Calculations on trigonal Sn2VSe4Te2 [P3m1, no. 156] with rev-vdW-DF2 yield a unit-cell volume (Z = 1) of 229.2 Å³.
Calculations on trigonal CSiO4 [P-3m1, no. 164] with MACE-MPA-0+D3(BJ) (machine-learned potential) yield a unit-cell volume of 164.0 Å³, a number of atoms in the cell of 12 and a volume per atom of 13.66 Å³.
Calculations on trigonal mercury titanium nitride (HgTiN2) [P3m1, no. 156] with AM05 yield a unit-cell volume of 56.59 Å³ and a number of atoms in the cell of 4.
With r²SCAN+rVV10, we obtain for CaB12Cl12 [C2/c] a unit-cell volume (Z = 4) of 1976 Å³.
With r²SCAN+U, we obtain for hexagonal copper manganese scandium oxide (CuMnSc2O5) [P-6m2, no. 187] a unit-cell volume of 107.6 Å³ and a number of atoms in the cell of 9.
Calculations on rhombohedral ScAlO3 (scandium orthoaluminate) [R3c, no. 161] with DFT (PBE) yield a unit-cell volume (hexagonal axes) of 301.5 Å³ and a number of atoms in the cell of 30.
Calculations on rhombohedral Sb6TeO12 [R-3, no. 148] with DFT (r2SCAN) yield a unit-cell volume (hexagonal axes, Z = 3) of 953.9 Å³.
Calculations on tetragonal magnesium indium nitride (Mg3InN3) [P4/mmm, no. 123] with DFT (LDA) yield a unit-cell volume of 85.85 Å³ and a number of formula units Z of 1.
With DFT (PBE), we obtain for cubic rubidium silver titanium fluoride (Rb2AgTiF6) [Fm-3m, no. 225] a unit-cell volume (40 atoms) of 704.4 Å³ and a volume per atom of 17.61 Å³.
With DFT (LDA), we obtain for orthorhombic BN (boron nitride) [Fmm2, no. 42] a unit-cell volume (Z = 4) of 70.70 Å³ and a volume per atom of 8.838 Å³.
Calculations on NiAg4Sn [C2/m] with MACE-MPA-0 (machine-learned potential) (remark: doubtful: it relaxed to a cell whose proportions differ from the given one's by over 8%) yield a unit-cell volume of 210.5 Å³, a number of atoms in the cell of 12 and a volume per atom of 17.54 Å³.
With DFT (r2SCAN), we obtain for zinc-blende Si0.5Ge0.5 a unit-cell volume of 171.3 Å³ and a number of atoms in the cell of 8.